Simulation summary

Formula	Space group	Case	Method	Remark	Result
Hf0.8Al0.2O1.9/GaAs interface	-	-	dielectric-dependent PBE0	a learned potential made the glass; this method failed its lab check	calculated insulator gap 6.390 eV
monoclinic Li4PdCrO6	C2, no. 5	-	r²SCAN	-	magnetisation 0.22 T
AgAuTeSe3	P21/m	holes	r2SCAN+SOC	The undoped crystal's own electrons and holes change the coefficient by 10 μV/K or more up to 10¹⁹ per cm³ at 300 K, up to 10²⁰ at 600 K and up to 10²⁰ at 900 K, and the second set's often at heavier doping and lower temperature too. Those values hang on the overlap, and on giving electrons and holes the same relaxation time. r2SCAN can close a real gap. HSE06 gives these bands a gap of 0.28 eV	Seebeck coefficient at 900 K (doping 1e+18 per cm³) 6 μV/K; Seebeck coefficient at 900 K (doping 1e+19 per cm³) 18 μV/K; Seebeck coefficient at 900 K (doping 1e+20 per cm³) 100 μV/K; Seebeck coefficient at 900 K (doping 1e+21 per cm³) 81 μV/K
CsSrPuCl6	P-31c	-	r2SCAN+U	-	other spins edge below the valence band top 1.99 eV; other spins edge above the conduction band bottom 1.68 eV
triclinic C5H13KN2O9P2	P-1, no. 2	-	r2SCAN+rVV10	-	nearest neighbours (K–O) 2.68 Å
C-type La2O3	-	XPS La 3d5/2 signal	HSE06	-	binding energy from the valence band top 826.62 eV
Ca2Rh3Ni	R-3m	+2% uniaxial strain along [1-100]	GGA-PBEsol	-	lowest optical phonon at the zone centre (negative if imaginary) 102.3 cm⁻¹
monoclinic ordered Hg0.5Cd0.5O	C2/m, no. 12	Cd_i defect	DD-RSH-CAM	further charges may be stable; The perfect crystal gains by a distortion that a defect or a carrier set off in the larger supercell, so it is probably unstable at 0 K, and these numbers are for the undistorted form	zero phonon line (hole capture at charge +1) 1.90 eV; relaxation energy (hole capture at charge +1) 0.87 eV; mean phonon energy (hole capture at charge +1) 34 meV; classical barrier to nonradiative capture (hole capture at charge +1) 0.30 eV; emission peak if radiative (hole capture at charge +1) 1.03 eV; emission width at 300 K (hole capture at charge +1) 0.53 eV
ullmannite-type BiIrS	-	Va_S defect	r2SCAN with HSE06 band edges	further charges may be stable	unpaired electrons (charge 0) 0.00; unpaired electrons (charge -1) 1
Ba2Pd4AuGa3	P-4m2	-	r²SCAN	-	energy of formation -0.66 eV/atom
rhombohedral Ti6NbCN6	R3m, no. 160	-	GGA-PBEsol	-	logarithmic mean energy of the phonons that couple 34.3 meV; London penetration depth without defects 40 nm; coherence length without defects 44 nm; spread of the superconducting gap over the Fermi surface 36 %; product of λ and the phonons' mean square energy 1305 meV²
orthorhombic UNiGe	Pnma, no. 62	-	r²SCAN	-	volume 17.9 Å³/atom
Cd3PtGa3Ge2	P-62m	-	PET-MAD-S 1.6 (machine-learned potential)	-	elastic constant C44 13.21 GPa; Poisson's ratio (Hill average) 0.431; longitudinal speed of sound in a polycrystal 3.192 km/s; transverse speed of sound in a polycrystal 1.109 km/s; elastic Debye temperature 140.9 K
monoclinic Ca2YAgSe4	P2/m, no. 10	-	LDA	-	hole mass (harmonic mean over directions) 0.464 m_e
monoclinic KCaBeBr5	C2/c, no. 15	-	r2SCAN+rVV10	-	nearest neighbours (Be–Br) 2.19 Å; nearest neighbours (Ca–Br) 2.74 Å; nearest neighbours (K–Br) 3.12 Å
trigonal Tl2SnF6	P-3m1, no. 164	-	r²SCAN	-	nearest neighbours (Sn–F) 1.98 Å; nearest neighbours (Tl–F) 2.87 Å
tetragonal Fr4PuO5	I4, no. 79	-	r2SCAN+U	-	electrons per atom (filled shells, Pu 6d) 1.8; band centre from the valence band top (filled shells, Pu 6d) -2.98 eV; electrons per atom (filled shells, Pu 5f) 4.7; band centre from the valence band top (filled shells, Pu 5f) -1.84 eV; electrons per atom (filled shells, O 2p) 4.8; band centre from the valence band top (filled shells, O 2p) -1.95 eV
rhombohedral SrNi6Al12	R-3m, no. 166	-	r²SCAN	-	colour CIELAB (L*) 81; colour CIELAB (a*) -1; colour CIELAB (b*) 3; colour CIELAB (C*) 3
monoclinic Ir3Ni3Cu	Cm, no. 8	-	PBEsol+DMFT	-	largest lasting moment of a d shell in the paramagnet 0.176 μB; largest instantaneous moment of a d shell 1.052 μB; mass enhancement of the quasiparticles 1.339
ScSbSe3	P21/m	(10-1) surface	the study of adsorption in HSE06 (starting from r2SCAN+rVV10's structures)	-	adsorption energy of O by HSE06 1.30 eV; adsorption energy of S by HSE06 0.61 eV; adsorption energy of O less that of S by HSE06 0.69 eV
orthorhombic RbYbInTe3	Cmcm, no. 63	-	r2SCAN+rVV10	-	site moments (Yb) 0.14 μB
tetragonal Sr2Pd4Zn3Sn	P-4m2, no. 115	119Sn Mössbauer spectrum	r²SCAN	-	isomer shift against CaSnO3 or SnO2 (Sn) 1.87 mm/s; quadrupole splitting (Sn) 0.61 mm/s; field gradient Vzz (Sn) -7.41 ×10²¹ V/m²; field gradient's asymmetry (Sn) 0.00
monoclinic Rb2KNpO4	C2/m, no. 12	-	r²SCAN	-	mean electron mass 12.00 m_e
tetragonal Sc4InGe3O4	P-4m2, no. 115	(102)-oriented surface	r²SCAN	-	surface energy 0.88 J/m2
Mg3Zn2Te5	I-4m2	+1.5% uniaxial strain along [001]	r²SCAN	-	static permittivity 8.6
orthorhombic Fe3Rh4Zn	Pmmm, no. 47	-	r²SCAN	-	unscreened plasma energy of free electrons 4.66 eV; least unscreened plasma energy over polarisations 4.39 eV; sunlight absorbed by an opaque piece 41 %; daylight through a 10 nm film 15 %; width of hyperbolic range 0.00 eV; mean interband ε2 from 800 to 2500 nm 23
orthorhombic MgHg2S3	Cmc2_1, no. 36	(100)-oriented surface, 6.1-Å-thick slab	HSE06	-	mean distance to the nearest neighbour 2.433 Å; distance between the film's outermost nuclei 4.189 Å; shortest distance between two atoms 2.419 Å
monoclinic C6H18N4O4	P2_1/c, no. 14	-	HSE06	-	calculated least direct gap 7.11 eV; calculated band gap with spin-orbit coupling 7.02 eV
orthorhombic Ba6Au5Sn	Immm, no. 71	-	r²SCAN	-	permittivity at 633 nm (ε1) -3.3; permittivity at 633 nm (ε2) 6.8
P63/mmc Cr2AlC(10-10) on F-43m ZnSe(110)	-	-	r2SCAN+rVV10 with HSE06 band edges	this method failed a lab check: a barrier's change between two metals on one substrate	electron barrier 0.50 eV; hole barrier 1.84 eV
orthorhombic SrYPt2	Pmn2_1, no. 31	-	r²SCAN	-	energy of formation -1.12 eV/atom
V15MoC8	Cm	-	r²SCAN	-	density 6.09 g/cm³; energy above competing phases 25 meV/atom; cohesive energy 6.23 eV/atom; states at Fermi level 0.48 per eV per atom